1. TiInBr$_6$ in R-3, No. 148: MVS N(E) within ~0.2 eV of E$_F$ 0.496 states/eV per atom
2. KNdO$_2$ in R-3m, No. 166, +1% isotropic strain within the (10-10) plane: PBEsol+SOC N(E) within ~0.2 eV of E$_F$ 1.165 states/eV per atom, highest spin moment of any atom 2.806 Bohr magnetons, largest magnitude of the atomic orbital moment μ$_L$ 1.948 Bohr magnetons